| Crystal | Space group | Method | Result |
|---|---|---|---|
| MoW2Zr2Ta | Amm2 | HSE06 hybrid DFT | cell volume V 215.1 Å³; number of formula units Z 2; volume per atom 17.93 Å³ |
| KFr3Br4 | Cmmm | HSE06 hybrid DFT | cell volume V 780.8 Å³; number of atoms in the cell 16 |
| MgSeO4 (magnesium selenate) | I-4 | SevenNet-0 (machine-learned potential) | unit cell volume 234.7 Å³; number of formula units Z 2 |
| Cs2HgTe2 | I4/mmm | r2SCAN+rVV10 | volume of the unit cell (10 atoms) 546.8 Å³ |
| TlLi2I3 | P-4m2 | HISS | volume of the unit cell 206.1 Å³; number of atoms in the cell 6 |
| zinc-blende beryllium sulphide | - | DFT (PBE) | volume of the unit cell 116.0 Å³; number of atoms in the cell 8 |
| Ta5N6 | P63/mcm | r2SCAN meta-GGA | unit cell volume 251.5 Å³; number of atoms in the cell 22 |
| Sn2CaF6 | Pnnm | DFT (PBE) | conventional cell volume (Z = 2) 464.6 Å³ |
| Sn2CuTi8 | C2/m | r2SCAN meta-GGA | unit cell volume 383.7 Å³; number of atoms in the cell 22 |
| ordered CsGaTe0.5S1.5 | P1 | DFT (PBE) | unit cell volume (8 atoms) 287.6 Å³ |
| luzonite-type Ga3InAs4 | - | r2SCAN+rVV10 | unit cell volume 191.0 Å³; number of formula units Z 1 |
| GaRh8 | I4/mmm | PET-OMat-S (machine-learned potential) | cell volume V 254.2 Å³; number of atoms in the cell 18 |
| W3TeS5 | Cm | rev-vdW-DF2 | unit cell volume (Z = 2) 349.5 Å³; volume per atom 19.42 Å³ |
| LaFe2AsN | Cmcm | r2SCAN meta-GGA | cell volume V (20 atoms) 309.2 Å³; volume per atom 15.46 Å³ |
| Ga2Fe6B | P-62m | r2SCAN meta-GGA | cell volume 104.1 Å³; number of formula units Z 1; volume per atom 11.57 Å³ |
| Si2GeO6 | C2 | DFT (PBEsol) | conventional cell volume (Z = 2) 235.5 Å³; volume per atom 13.08 Å³ |